Simulation summary

Task: estimate the MACE-MPA-0+D3(BJ) (machine-learned potential) result for cubic SrTiO3 (Pm-3m).
Answer: volume of the conventional unit cell 60.12 Å³, number of atoms in the cell 5 and volume per atom 12.02 Å³

Task: estimate the r²SCAN-L result for Sn3SiGe4 (R3m, #160).
Answer: volume of the conventional unit cell (hexagonal axes) 649.4 Å³ and number of formula units Z 3

Task: estimate the r2SCAN meta-GGA result for Ga2Zr2SrO (Pmmn, #59).
Answer: volume of the conventional unit cell 225.7 Å³ and number of atoms in the cell 12

Q: What does HSE06 hybrid DFT give for Y2AgLiTe4 (P3m1, #156)?
A: The volume of the conventional unit cell (8 atoms) is 243.0 Å³.

Task: estimate the r2SCAN meta-GGA result for Al2Ni3AgHf2 (P-4m2, #115).
Answer: volume of the conventional unit cell (Z = 1) 118.1 Å³

Task: estimate the PET-OMAD-S (machine-learned potential) result for Hf3ZrTi2N6 (C2/m).
Answer: volume of the conventional unit cell 259.4 Å³ and number of atoms in the cell 24

Task: estimate the r²SCAN+rVV10 result for Sr(PF6)2 (P-4m2).
Answer: volume of the conventional unit cell 204.1 Å³, number of formula units Z 1 and volume per atom 13.61 Å³

Task: estimate the r²SCAN+rVV10 result for PtPb2I6 (P-1, #2).
Answer: volume of the conventional unit cell 346.5 Å³ and number of atoms in the cell 9

Q: What does MACE-MPA-0 (machine-learned potential) give for Cd6Se5S (P-62m)?
A: The volume of the conventional unit cell (Z = 1) is 281.1 Å³.

Q: What does r2SCAN meta-GGA give for AlAu2LaGe (P4/nmm, #129)?
A: The volume of the conventional unit cell (10 atoms) is 208.1 Å³.

Task: estimate the r2SCAN meta-GGA result for GaIrCa (Pnma, #62).
Answer: volume of the conventional unit cell (Z = 4) 230.2 Å³ and volume per atom 19.18 Å³

Q: What does GGA-PBEsol give for AlPt (P4/nmm, #129)?
A: The volume of the conventional unit cell (4 atoms) is 58.47 Å³.

Task: estimate the SCAN+rVV10 result for ordered Al0.75In0.25Sb (P-43m, #215).
Answer: volume of the conventional unit cell 243.5 Å³ and number of atoms in the cell 8

Q: What does r2SCAN meta-GGA give for Ag8Cd (I4/mmm)?
A: The volume of the conventional unit cell (Z = 2) is 316.7 Å³ and the volume per atom is 17.60 Å³.

Task: estimate the GGA-PBE result for HgK2O2 (I4/mmm, #139).
Answer: volume of the conventional unit cell 225.9 Å³ and number of atoms in the cell 10

Q: What does r²SCAN+rVV10 give for scheelite-type sodium pertechnetate?
A: The volume of the conventional unit cell is 317.3 Å³, the number of atoms in the cell is 24 and the volume per atom is 13.22 Å³.

Task: estimate the PBEsol+D3 result for SiSSe (Ima2).
Answer: volume of the conventional unit cell 296.0 Å³ and number of formula units Z 4

Q: What does r2SCAN meta-GGA give for YPO4 (P21/c)?
A: The volume of the conventional unit cell (24 atoms) is 272.2 Å³.

Task: estimate the r²SCAN+U result for GaCrVO4F (C2/m).
Answer: volume of the conventional unit cell 389.4 Å³ and number of formula units Z 4

Task: estimate the PET-MAD-S 1.6 (machine-learned potential) result for CaLiSb (P4/nmm, #129).
Answer: volume of the conventional unit cell 150.5 Å³ and number of atoms in the cell 6

Q: What does r²SCAN+U give for Sc2MnCoO6 (P21/c, #14)?
A: The volume of the conventional unit cell (Z = 2) is 200.2 Å³.

Q: What does PET-MAD-S 1.6 (machine-learned potential) give for MgSb2 (P21/m, #11) (remark: doubtful: it relaxed to a cell whose proportions differ from the given one's by over 8%)?
A: The volume of the conventional unit cell is 182.2 Å³, the number of formula units Z is 2 and the volume per atom is 30.37 Å³.

Q: What does PET-OMat-S+D3(BJ) (machine-learned potential) give for Ag3PSe4 (Pmn21, #31)?
A: The volume of the conventional unit cell is 377.5 Å³ and the number of formula units Z is 2.

Task: estimate the r2SCAN meta-GGA result for MoYF6 (R-3, #148).
Answer: volume of the conventional unit cell (hexagonal axes, Z = 3) 436.1 Å³